Simulation summary

| compound | space group | method | result |
|---|---|---|---|
| Al3 O6 Y1 | R3 | DFT-PBEsol | cell volume (hexagonal axes) 290.2 Å³; number of atoms in the cell 30 |
| Ti3SiO8 | P3m1 | DFT-PBEsol | cell volume (Z = 1) 267.2 Å³ |